Simulation summary

| formula | space group | method | remark | result |
|---|---|---|---|---|
| VMoCo₆ | No. 123 | DFT-r2SCAN | - | TMF 423 K; Weiss temperature -517 K; total magnon bandwidth W_mag 719 meV |
| Ag₃TcBr₂F₆ | No. 12 | DFT-r2SCAN | - | TMF 105 K; Weiss temperature 105 K; total magnon bandwidth W_mag 49 meV |
| BaMnGaF₇ | No. 15 | r2SCAN+U | - | TMF 25 K; Weiss temperature -25 K |
| SrFeCoSi2 | I-4m2 | DFT-r2SCAN | - | TMF 436 K; Weiss temperature -783 K |
| SrCrP₂O₇ | No. 14 | r2SCAN+U | Some of its fitted couplings may be false, so none of these values can be relied on | TMF 13 K; Weiss temperature -10 K; total magnon bandwidth W_mag 2.1 meV; maximum magnon propagation speed 1.2 km s⁻¹; minimum magnon velocity v_min 0.10 km s⁻¹ |
| Rb₂NaNiCl₆ | No. 164 | DFT-r2SCAN | - | TMF 271 K; Weiss temperature 271 K |
| Na₃Cu₂SbO₆ | No. 12 | r2SCAN+U | - | TMF 48 K; Weiss temperature -6.0 K; total magnon bandwidth W_mag 35 meV; maximum magnon propagation speed 12 km s⁻¹; minimum magnon velocity v_min 0.73 km s⁻¹ |
| Ta₄MnCo | No. 97 | DFT-r2SCAN | - | TMF 508 K; Weiss temperature 492 K; total magnon bandwidth W_mag 418 meV |
| C₁₄H₂₂Cu₃O₁₆S₂ | No. 2 | r2SCAN+rVV10 | - | TMF 83 K; Weiss temperature -26 K; total magnon bandwidth W_mag 58 meV; maximum magnon propagation speed 11 km s⁻¹ |
| RaMnP₂O₇ | No. 2 | r2SCAN+U | - | TMF 11 K; Weiss temperature -9.9 K; total magnon bandwidth W_mag 1.2 meV; maximum magnon propagation speed 0.85 km s⁻¹; minimum magnon velocity v_min 0.06 km s⁻¹ |
| VPd₂Pt | No. 11 | DFT-r2SCAN | - | TMF 370 K; total magnon bandwidth W_mag 225 meV |
| CsTlMn₂Cl₆ | No. 15 | r2SCAN+U+rVV10 | - | TMF 56 K; Weiss temperature -59 K |
| Sr₄AgF₁₀ | No. 166 | DFT-r2SCAN | - | TMF 3.2 K; Weiss temperature 3.2 K |
| TiNbZn | No. 42 | DFT-r2SCAN | - | TMF 270 K; Weiss temperature 266 K; total magnon bandwidth W_mag 510 meV |
| Rb₂MgHg₃F₁₂ | No. 166 | DFT-r2SCAN | - | TMF 320 K; Weiss temperature 219 K; total magnon bandwidth W_mag 1550 meV |
| Sc6Sn2Ge | P-62m | DFT-r2SCAN | - | TMF 1080 K; Weiss temperature 1070 K; total magnon bandwidth W_mag 938 meV |
| Ca₅MnP₄ | No. 8 | DFT-r2SCAN | - | TMF 237 K; Weiss temperature -257 K; total magnon bandwidth W_mag 26 meV; maximum magnon propagation speed 16 km s⁻¹; minimum magnon velocity v_min 0.61 km s⁻¹ |
| pyrite-type PdF₂ | - | DFT-r2SCAN | - | TMF 165 K; Weiss temperature -495 K; total magnon bandwidth W_mag 85 meV |
| La₄Mg₃Co₂ | No. 10 | DFT-r2SCAN | - | TMF 594 K; Weiss temperature 592 K |
| CoNi4Al5 | P4/mmm | DFT-r2SCAN | - | TMF 184 K; Weiss temperature 184 K |
| Ca₆Rh₅O₁₅ | No. 155 | DFT-r2SCAN | - | TMF 240 K; Weiss temperature 152 K |
| RbLiFe2I8 | P-3 | r2SCAN+U+rVV10 | - | TMF 32 K; Weiss temperature -96 K |
| Rb₄RhTeCl₁₂ | No. 123 | DFT-r2SCAN | - | TMF 47 K; Weiss temperature 47 K; total magnon bandwidth W_mag 67 meV |
| Ca4CoNi2C5 | C2/m | DFT-r2SCAN | - | TMF 684 K; Weiss temperature -744 K |
| Pb(VO)₂(PO₄)₂ | No. 14 | r2SCAN+U | Some of its fitted couplings may be false, so none of these values can be relied on | TMF 8.2 K; Weiss temperature -2.2 K |
| La₅MgZn₆ | No. 71 | DFT-r2SCAN | - | TMF 38 K |
| RbVCl3 | P63/mmc | r2SCAN+U+rVV10 | - | TMF 544 K; Weiss temperature -582 K |